Calculated properties

1. CoB2SnO6 (R-3): PET-OMat-S (machine-learned potential) cell volume (hexagonal axes) 298.9 Å³, number of atoms in the cell 30, volume per atom 9.962 Å³
2. Au4Nb (I4/m): TM unit cell volume 170.5 Å³, number of formula units Z 2
3. Cu2LiPSe4 (I-42m): r²SCAN cell volume 339.7 Å³, number of atoms in the cell 16, volume per atom 21.23 Å³
4. NiCo4Y (P-6m2): MACE-MPA-0 (machine-learned potential) cell volume (6 atoms) 82.85 Å³, volume per atom 13.81 Å³